Formula	Symmetry	Functional	Result	experimental value
RuNiNaO4	P2/c, monoclinic	r2SCAN+U	ρ_calc 4.83 g cm⁻³; energy relative to competing phases 38 meV per atom	-
AlCsF3	Fm-3m, cubic	r2SCAN	ρ_calc 4.10 g cm⁻³	-
RuHfN	P3m1, trigonal	PBEsol	ρ_calc 12.38 g cm⁻³; average nearest-neighbor distance 2.128 Å; a 3.214 Å; unit cell dimension c 4.403 Å; average Ru-site bond length (3 nearest neighbors) 2.106 Å	-
ScCsBr3	P63/mmc, hexagonal	r2SCAN+rVV10	ρ_calc 4.31 g cm⁻³; energy relative to competing phases -5 meV per atom; cohesive energy (E_coh) 3.83 eV per atom	-
scheelite CrCaO4	-	r2SCAN	ρ_calc 3.51 g cm⁻³; energy relative to competing phases 27 meV per atom; cohesive energy (E_coh) 5.32 eV per atom	CrCaO4 (chromatite, I41/amd): density = 3.142 g/cm³ (from unit cell)
PbGeTeSe	R3m, rhombohedral	PBE	ρ_calc 6.86 g cm⁻³; energy relative to competing phases 32 meV per atom; cohesive energy (E_coh) 3.22 eV per atom	-
Ti2Fe2H	Pmma	r2SCAN	ρ_calc 6.12 g cm⁻³; energy relative to competing phases 91 meV per atom; cohesive energy (E_coh) 4.44 eV per atom; density of states at the Fermi level 0.50 per eV per atom	-
monoclinic BaBiO3	C2/m	r2SCAN+rVV10	ρ_calc 7.99 g cm⁻³; cohesive energy (E_coh) 4.74 eV per atom	BaBiO3 (orthorhombic): density = 7.88 g/cm³